- BaPd₃As [P4/nmm]: DFT-r2SCAN plasma energy 2.92 eV, Fermi-surface rms average of v_F 3.62 ×10⁵ m/s, λ × ρ_0 22.4 ×10⁻¹⁶ Ω m², minimum plasma frequency 2.88 eV, maximum Drude plasma frequency 2.99 eV, resistivity scaling figure of merit ρλ for the best axis 19.7 ×10⁻¹⁶ Ω m²
- CaAg₂ [Cmcm]: DFT-r2SCAN plasma energy 5.29 eV, Fermi-surface rms average of v_F 7.57 ×10⁵ m/s, λ × ρ_0 14.4 ×10⁻¹⁶ Ω m², minimum plasma frequency 4.64 eV, maximum Drude plasma frequency 5.91 eV, resistivity scaling figure of merit ρλ for the best axis 12.3 ×10⁻¹⁶ Ω m²
- YPd₂Au₄ [I4/mmm]: DFT-r2SCAN plasma energy 4.47 eV, Fermi-surface rms average of v_F 5.67 ×10⁵ m/s, λ × ρ_0 15.2 ×10⁻¹⁶ Ω m², minimum plasma frequency 3.42 eV, maximum Drude plasma frequency 4.91 eV, resistivity scaling figure of merit ρλ for the best axis 12.9 ×10⁻¹⁶ Ω m²
- Ca₅YIn₆ [Immm]: DFT-r2SCAN plasma energy 4.93 eV, Fermi-surface rms average of v_F 7.62 ×10⁵ m/s, λ × ρ_0 16.1 ×10⁻¹⁶ Ω m², minimum plasma frequency 4.66 eV, maximum Drude plasma frequency 5.19 eV, resistivity scaling figure of merit ρλ for the best axis 14.8 ×10⁻¹⁶ Ω m²
- La₂Pd₈Sb [Amm2]: DFT-r2SCAN plasma energy 2.89 eV, Fermi-surface rms average of v_F 4.22 ×10⁵ m/s, λ × ρ_0 26.8 ×10⁻¹⁶ Ω m², minimum plasma frequency 2.21 eV, maximum Drude plasma frequency 3.66 eV, resistivity scaling figure of merit ρλ for the best axis 17.2 ×10⁻¹⁶ Ω m²
- Sc5MgAg4 [P4/mmm]: DFT-r2SCAN plasma energy 4.46 eV, Fermi-surface rms average of v_F 4.48 ×10⁵ m/s, λ × ρ_0 11.6 ×10⁻¹⁶ Ω m², minimum plasma frequency 4.00 eV, maximum Drude plasma frequency 4.67 eV, resistivity scaling figure of merit ρλ for the best axis 10.8 ×10⁻¹⁶ Ω m²
- La₆Ru₂N [P2₁/c]: DFT-r2SCAN plasma energy 1.83 eV, Fermi-surface rms average of v_F 2.17 ×10⁵ m/s, λ × ρ_0 34.6 ×10⁻¹⁶ Ω m², minimum plasma frequency 1.53 eV, maximum Drude plasma frequency 2.27 eV, resistivity scaling figure of merit ρλ for the best axis 24.4 ×10⁻¹⁶ Ω m²
- Na5Au3 [I4/mcm]: DFT-r2SCAN plasma energy 3.91 eV, Fermi-surface rms average of v_F 7.03 ×10⁵ m/s, λ × ρ_0 24.0 ×10⁻¹⁶ Ω m², minimum plasma frequency 3.39 eV, maximum Drude plasma frequency 4.78 eV, resistivity scaling figure of merit ρλ for the best axis 17.7 ×10⁻¹⁶ Ω m²